- MgAg4Bi (F-43m): r²SCAN wavelength of the dip in reflectivity 460 nm, reflectivity at the dip wavelength 56 %
- TaPd3Zn2 (P4/mmm): r²SCAN wavelength of the dip in reflectivity 450 nm, reflectivity at the dip wavelength 48 %
- Sc6SiTe3Se2 (C2/m): r²SCAN wavelength of the dip in reflectivity 420 nm, reflectivity at the dip wavelength 30 %
- Y2AgSi3 (Fmmm): r²SCAN wavelength of the dip in reflectivity 450 nm, reflectivity at the dip wavelength 44 %
- SrAg2Al (R-3m): r²SCAN wavelength of the dip in reflectivity 550 nm, reflectivity at the dip wavelength 53 %
- GaSnS2 (I4/mcm): r²SCAN wavelength of the dip in reflectivity 450 nm, reflectivity at the dip wavelength 23 %
- Sr2MgGa3Ge4 (P-4m2): r²SCAN wavelength of the dip in reflectivity 650 nm, reflectivity at the dip wavelength 48 %
- RbAu3Tl4 (P4/mmm): r²SCAN wavelength of the dip in reflectivity 540 nm, reflectivity at the dip wavelength 48 %